According to r2SCAN with HSE06's shift, glassy La-Al-O-N (cation ratio La:Al = 61:39, N/(N+O) = 0.15) (remark: a learned potential made the glass) has a theoretical optical gap E_opt from Tauc extrapolation of 3.86 eV and a refractive index (633 nm) of 2.040. At the PBEsol+SOC level, CmCl₃ [P6₃/m, #176] shows a max. atomic spin moment m_s of 6.483 μB and a largest absolute orbital contribution to an atom's magnetic moment of 0.089 μB.